| crystal | symmetry | system | functional | E$_{f}$(q = +2, E$_{F}$ = E$_{VBM}$) [eV] | E$_{f}$(q = +1, E$_{F}$ = E$_{VBM}$) [eV] | E$_{f}$(q = 0, E$_{F}$ = E$_{VBM}$) [eV] | E$_{f}$(q = -1, E$_{F}$ = E$_{VBM}$) [eV] | E$_{f}$(q = -2, E$_{F}$ = E$_{VBM}$) [eV] |
|---|---|---|---|---|---|---|---|---|
| CdZn3Se4 | P-4m2 | Se on Zn's site, site 1d at 0 0 0.5, in the growth that favours it most | r²SCAN+rVV10 with HSE06 band edges | 0.92 | 1.07 | 1.70 | 3.39 | 5.12 |